Task: estimate the SCAN result for fcc Ir (space group Fm-3m).
Answer: unit cell volume 55.08 Å³ and number of atoms in the cell 4

Task: estimate the r2SCAN meta-GGA result for MgMn3N (space group Pm-3m).
Answer: unit cell volume 64.90 Å³, number of formula units Z 1 and volume per atom 12.98 Å³

Q: What does HSE06 hybrid DFT give for SnMg3O4 (space group P-4m2)?
A: The unit cell volume is 108.1 Å³ and the number of atoms in the cell is 8.

Task: estimate the GFN1-xTB (tight binding) result for Ga2AlP3 (space group I-4m2).
Answer: unit cell volume 265.4 Å³ and number of formula units Z 2

Q: What does r²SCAN+D4 give for rhombohedral bismuth telluride?
A: The unit cell volume (hexagonal axes) is 531.6 Å³ and the number of formula units Z is 3.

Q: What does r²SCAN+rVV10 give for RbMn2ScTe4 (space group Cmme)?
A: The unit cell volume (Z = 4) is 1197 Å³.

Task: estimate the DFT (PBE) result for CeFeAu6 (space group Fm-3m).
Answer: unit cell volume (32 atoms) 618.6 Å³

Task: estimate the DFT-LDA result for MoH (space group P63/mmc).
Answer: unit cell volume 33.94 Å³ and number of atoms in the cell 4